Calculated properties

At the a learned potential level, amorphous 52.9SiO₂·19.9Al₂O₃·14.7La₂O₃·12.5Y₂O₃ shows a density (d) of 3.903 g/cc, an atomic density of 72.273 atoms/nm³ and an average cation coordination of 5.142.

According to r²SCAN+rVV10, amorphous 71In₂O₃-29ZnO (mol%) (remark: a learned potential made the glass) has a volumetric mass density of 6.79 g/cc.

At the r²SCAN+U level, columbite-type ZnV₂O₆ shows a crystal density of 4.84 g/cc and a decomposition energy (negative if stable) of 9 meV per atom. In experiments on ZnV2O6 (C2), the density is 4350 kg/m³.

According to r²SCAN+rVV10, α-Zn₂V₂O₇ (space group #15) has a crystal density of 4.05 g/cc, a decomposition energy (negative if stable) of 1 meV per atom and an atomization energy per atom of 5.28 eV per atom.

At the r²SCAN level, YRu2BC (space group Cmcm) shows a crystal density of 7.84 g/cc.

According to r²SCAN, ThTi₂Fe₉ (space group #166) has a crystal density of 8.08 g/cc, an atomization energy per atom of 4.87 eV per atom and a DOS at EF of 0.507 per eV per atom.

At the r²SCAN level, La₈Ru₃Rh₂ (space group #12) shows a crystal density of 6.91 g/cc.

According to r²SCAN, Nb2Au (space group I4/mcm) has a crystal density of 11.54 g/cc, an average nearest-neighbor distance of 2.651 Å, a unit-cell parameter a of 6.496 Å, a c of 5.220 Å and an average Nb-site bond length (15 nearest neighbors) of 3.158 Å.

At the r²SCAN level, ScZn₄Ge₂ (space group #62) shows a crystal density of 6.27 g/cc, an atomization energy per atom of 2.73 eV per atom and a DOS at EF of 0.181 per eV per atom.

According to r²SCAN, BeSi₂C₂ (space group #156) has a crystal density of 2.84 g/cc, a decomposition energy (negative if stable) of 301 meV per atom and an atomization energy per atom of 5.63 eV per atom.

At the r²SCAN level, Tl3Sc5O12 (space group Pm) shows a crystal density of 7.07 g/cc, a decomposition energy (negative if stable) of 71 meV per atom and an atomization energy per atom of 5.64 eV per atom.

According to r²SCAN+rVV10, MoTeSe (space group #164) has a crystal density of 7.13 g/cc, a decomposition energy (negative if stable) of 38 meV per atom and an atomization energy per atom of 4.23 eV per atom.

At the r²SCAN level, Ta₂W₂Al (space group #139) shows a crystal density of 15.14 g/cc, an average nearest-neighbor distance of 2.764 Å, a unit-cell parameter a of 3.310 Å, a c of 15.15 Å and an average Al-site bond length (8 nearest neighbors) of 2.797 Å.

According to r²SCAN, KNa₄(CN₂)₂(N₃) (space group #12) has a crystal density of 2.24 g/cc, a decomposition energy (negative if stable) of 2 meV per atom and an atomization energy per atom of 4.32 eV per atom.

At the r²SCAN level, LuB₃O₆ (space group #72) shows a crystal density of 5.29 g/cc, a decomposition energy (negative if stable) of 23 meV per atom and an atomization energy per atom of 6.89 eV per atom.

According to r²SCAN, La2Pd4Pt3 (space group Fmmm) has a crystal density of 12.6 g/cc.

At the r²SCAN level, Rb2FeAl3 (space group P-1) shows a crystal density of 2.16 g/cc, a decomposition energy (negative if stable) of 84 meV per atom, an atomization energy per atom of 2.89 eV per atom and a DOS at EF of 0.46 per eV per atom.

At the r²SCAN level, Co₇₆Cr₁₂P₁₂ glass (remark: a learned potential made the glass) shows a volumetric mass density of 8.08 g/cc.

According to r²SCAN, Ca3Pt4Cd8 (space group Fm-3m) has a crystal density of 9.63 g/cc, a decomposition energy (negative if stable) of 8 meV per atom, an atomization energy per atom of 3.07 eV per atom and a DOS at EF of 0.45 per eV per atom.

According to r²SCAN, CuNbS3 (space group Pnma) has a crystal density of 4.20 g/cc, a decomposition energy (negative if stable) of -17 meV per atom and an atomization energy per atom of 4.73 eV per atom.

According to r²SCAN, Cr2MnGe (space group I-4m2) has a crystal density of 7.01 g/cc, a decomposition energy (negative if stable) of 41 meV per atom, an atomization energy per atom of 3.56 eV per atom and a DOS at EF of 0.38 per eV per atom.

At the r²SCAN+rVV10 level, Sr₃SnO (space group #166) shows a crystal density of 4.84 g/cc, a decomposition energy (negative if stable) of 21 meV per atom and an atomization energy per atom of 4.15 eV per atom. In experiments on Sr3SnO (perovskite type, Pm-3m), the density is 4.78 g/cm³.

According to r²SCAN+rVV10, amorphous Zn74Sn19Ga7 oxide (remark: a learned potential made the glass) has a mass per unit volume of 5.816 g/cc, a modulus of elasticity of 102.517 GPa, an average cation CN of 4.479, an avg. bond length of 1.998 Å and an energy of formation from the elements of -1.641 eV per atom.

At the r²SCAN level, La₂Cu₇Ga₃ (space group #10) shows a crystal density of 7.88 g/cc, a decomposition energy (negative if stable) of 15 meV per atom, an atomization energy per atom of 3.97 eV per atom and a DOS at EF of 0.43 per eV per atom.